We ran PBEsol on Sr₂Ir₂SnSi (space group P4mm) and found that its conventional cell volume (6 atoms) is 139.6 Å³ and its volume per atom is 23.27 Å³.
We ran PET-MAD-S 1.6 (machine-learned potential) on TaNb₂CN₂ (space group P6̄m2) and found that its unit cell volume (6 atoms) is 66.58 Å³.
When AgAuSbTe3 (space group P21/m) is calculated with r2SCAN+rVV10, the unit-cell volume (12 atoms) is 329.6 Å³.
We ran PBE on GeSiO₄ (space group P2/c) and found that its volume of the conventional unit cell is 104.3 Å³, its number of atoms in the cell is 12 and its volume per atom is 8.688 Å³.